Simulation summary

ZrPb [#62] by r2SCAN → conventional cell volume 196.6 Å³, number of formula units Z 4
Y₃VCo₈ [#160] by PBE → volume of the conventional unit cell (hexagonal axes, 36 atoms) 526.7 Å³, volume per atom 14.63 Å³
Cs₂Cu₂SnO₄ [#5] by r2SCAN → conventional cell volume (18 atoms) 407.0 Å³
TlIr3S5 [C2/m] by r2SCAN+rVV10 → volume of the unit cell (36 atoms) 685.1 Å³
isokite (CaMgPO₄F) by MACE-MPA-0 (machine-learned potential) → conventional cell volume (32 atoms) 380.9 Å³
AgO [#15] by r2SCAN+rVV10 → unit-cell volume 106.5 Å³, number of atoms in the cell 8, volume per atom 13.31 Å³
MnCrGa₂ [#225] by MACE-MPA-0 (machine-learned potential) → unit cell volume (Z = 4) 227.9 Å³
Fe₂Co₄InSi [#166] by PBE → cell volume (hexagonal axes) 294.1 Å³, number of atoms in the cell 24
GaAl₂Sb₃ [#156] by rSCAN (remark: doubtful: the cell isn't fully relaxed) → unit cell volume (12 atoms) 352.0 Å³
rock-salt ZrN [#225] by optB88-vdW → cell volume V (8 atoms) 97.15 Å³
CaTe₃O₈ [#15] by r2SCAN+rVV10 → unit cell volume (Z = 4) 632.2 Å³
In₃GaP₃Bi [#25] by r2SCAN → cell volume (Z = 1) 214.8 Å³
Cu₂ZnSiS₄ [#7] by r2SCAN → unit cell volume 286.8 Å³, number of atoms in the cell 16
KFeAs [#129] by r2SCAN → conventional cell volume (Z = 2) 138.4 Å³
AlB2-type ZrB₂ by r2SCAN+rVV10 → volume of the unit cell 30.72 Å³, number of formula units Z 1
HfZrGe2O8 [C222] by MACE-MPA-0 (machine-learned potential) → cell volume V 306.9 Å³, number of atoms in the cell 24
Sc₂Al₅InO₁₂ [#146] by MACE-MPA-0 (machine-learned potential) → unit-cell volume (hexagonal axes, 60 atoms) 594.4 Å³
ZnScN [#139] by r2SCAN → cell volume 328.8 Å³, number of formula units Z 8
CaSrCrSnO₆ [#216] by GAM → unit cell volume (Z = 4) 504.8 Å³, volume per atom 12.62 Å³
K₂(O₂)Cl₂ [#164] by r2SCAN+rVV10 → cell volume V 156.0 Å³, number of atoms in the cell 6
MgZnSn₂O₆ [#146] by PBEsol → cell volume V (hexagonal axes, 30 atoms) 342.1 Å³
Sc₂Cu₄SiGeC₂ [#38] by r2SCAN → unit-cell volume 267.1 Å³, number of atoms in the cell 20
ordered Ga₀.₅Al₀.₅P [#160] by PBEsol → unit-cell volume (hexagonal axes, 12 atoms) 247.1 Å³, volume per atom 20.59 Å³
Ta₃Te₄ [#176] by r2SCAN → cell volume 366.2 Å³, number of formula units Z 2